First-principles data

At the r2SCAN level, orthorhombic Cd₂S₃Zn [Imm2, No. 44] shows a r2SCAN λ_ep at a hole doping of 0.1 h⁺/atom of 0.18, a r2SCAN logarithmically averaged phonon energy ħω_log at a doping of 0.1 holes per atom of 9.3 meV, an anisotropic T_c at a doping of 0.1 holes per atom (r2SCAN) of 0.0 K and a SC transition temperature (r2SCAN, hole-doped, 0.1 h⁺/atom) of 0.0 K.